DFT results

Calculations on SrMgAu in P-62m, no. 189 with r²SCAN yield a L* value of 85, a color coordinate a* of 0.00, a CIELAB b* of 3 and a metric chroma C*ab of 3.

With r²SCAN, we obtain for Sr3Au4Ga4 in Immm a L* value of 86, a color coordinate a* of -1, a CIELAB b* of 7 and a metric chroma C*ab of 7.

Calculations on Zr2RuGe2 in C2/m, no. 12 with r²SCAN yield a L* value of 76, a color coordinate a* of 0.00, a CIELAB b* of 2 and a metric chroma C*ab of 2.

With r²SCAN, we obtain for Sc3RhPt3 in R-3, no. 148 a L* value of 76, a color coordinate a* of 2, a CIELAB b* of 6 and a metric chroma C*ab of 6.

Calculations on ScRh3Al2 in P4/mmm, no. 123 with r²SCAN yield a L* value of 74, a color coordinate a* of 1, a CIELAB b* of 6 and a metric chroma C*ab of 6.

With r²SCAN, we obtain for TaPd6Ga in P4/mmm, no. 123 a L* value of 83, a color coordinate a* of -2, a CIELAB b* of -1 and a metric chroma C*ab of 3.

Calculations on ZrPd2Pt in Cmcm, no. 63 with r²SCAN yield a L* value of 81, a color coordinate a* of -5, a CIELAB b* of 1 and a metric chroma C*ab of 5.

With r²SCAN, we obtain for CuAu5Bi4 in I4, no. 79 a L* value of 88, a color coordinate a* of 0.00, a CIELAB b* of 5 and a metric chroma C*ab of 6.

Calculations on NbRhGa2 in P4/mmm, no. 123 with r²SCAN yield a L* value of 78, a color coordinate a* of -2, a CIELAB b* of 6 and a metric chroma C*ab of 7.

With r²SCAN, we obtain for Sr6In2N in Fm-3m, no. 225 a L* value of 70, a color coordinate a* of 5, a CIELAB b* of 3 and a metric chroma C*ab of 5.

Calculations on NiPd3Sb2 in Cmc2_1, no. 36 with r²SCAN yield a L* value of 80, a color coordinate a* of 2, a CIELAB b* of 4 and a metric chroma C*ab of 4.

Calculations on Ni20Sn3B6 in Fm-3m, no. 225 with r²SCAN yield a L* value of 75, a color coordinate a* of 3, a CIELAB b* of 4 and a metric chroma C*ab of 5.

With r²SCAN, we obtain for Li2PtIn in F-43m, no. 216 a L* value of 89, a color coordinate a* of -4, a CIELAB b* of 20 and a metric chroma C*ab of 21.

With r²SCAN, we obtain for LaNiRhGaSn in P4/nmm, no. 129 a L* value of 78, a color coordinate a* of 2, a CIELAB b* of 8 and a metric chroma C*ab of 8.

Calculations on Nb2Pd9Pt in P4/mmm, no. 123 with r²SCAN yield a L* value of 84, a color coordinate a* of 0.00, a CIELAB b* of 0.00 and a metric chroma C*ab of 0.00.

Calculations on Sr2MgRh3Zn4 in P-4m2, no. 115 with r²SCAN yield a L* value of 80, a color coordinate a* of 0.00, a CIELAB b* of 4 and a metric chroma C*ab of 4.

With r²SCAN, we obtain for ScRhPdCu in Pmmm, no. 47 a L* value of 81, a color coordinate a* of -2, a CIELAB b* of -2 and a metric chroma C*ab of 3.

Calculations on Ba3Cd2As4 in C2/m, no. 12 with r2SCAN+rVV10 yield a L* value of 69, a color coordinate a* of -3, a CIELAB b* of 0.00 and a metric chroma C*ab of 3.

With r²SCAN, we obtain for Mg2PdBi in P4/mmm, no. 123 a L* value of 93, a color coordinate a* of -3, a CIELAB b* of 11 and a metric chroma C*ab of 11.

With r²SCAN, we obtain for LaRhPdSn2 in P4/nmm a L* value of 77, a color coordinate a* of -1, a CIELAB b* of 11 and a metric chroma C*ab of 11.

With r2SCAN+rVV10, we obtain for CdSnBi2 in I-42d, no. 122 a L* value of 70, a color coordinate a* of -3, a CIELAB b* of 0.00 and a metric chroma C*ab of 3.

With r²SCAN, we obtain for Sc4Ni2Sn5 in P2/m a L* value of 81, a color coordinate a* of 2, a CIELAB b* of 3 and a metric chroma C*ab of 4.

With r²SCAN, we obtain for LaRhPdAs2 in P4/nmm, no. 129 a L* value of 67, a color coordinate a* of 5, a CIELAB b* of -4 and a metric chroma C*ab of 6.

Calculations on HoPdGa in Pnma, no. 62 with r²SCAN yield a L* value of 78, a color coordinate a* of 4, a CIELAB b* of 12 and a metric chroma C*ab of 12.

Calculations on BaAg2ZnAl in Imm2, no. 44 with r²SCAN yield a L* value of 85, a color coordinate a* of 2, a CIELAB b* of 2 and a metric chroma C*ab of 3.

Calculations on Ir3Zn in I4/mmm, no. 139 with r²SCAN yield a L* value of 85, a color coordinate a* of 0.00, a CIELAB b* of 1 and a metric chroma C*ab of 1.

Calculations on Sc2C in Cmcm, no. 63 with r²SCAN yield a L* value of 70, a color coordinate a* of 0.00, a CIELAB b* of 8 and a metric chroma C*ab of 8.

With r²SCAN, we obtain for Sc2MgZn in P4/mmm, no. 123 a L* value of 79, a color coordinate a* of 2, a CIELAB b* of 2 and a metric chroma C*ab of 2.

Calculations on TiIr5 in Cmmm, no. 65 with r²SCAN yield a L* value of 85, a color coordinate a* of 1, a CIELAB b* of 0.00 and a metric chroma C*ab of 1.

Calculations on Y3Pt8Zn in R3m, no. 160 with r²SCAN yield a L* value of 81, a color coordinate a* of -6, a CIELAB b* of 0.00 and a metric chroma C*ab of 6.

Calculations on Sc3Pd2Zn3 in P-62m, no. 189 with r²SCAN yield a L* value of 80, a color coordinate a* of -1, a CIELAB b* of 5 and a metric chroma C*ab of 6.

With r2SCAN+rVV10, we obtain for Y8As3TeSe4 in R-3m, no. 166 a L* value of 45, a color coordinate a* of -4, a CIELAB b* of -16 and a metric chroma C*ab of 16.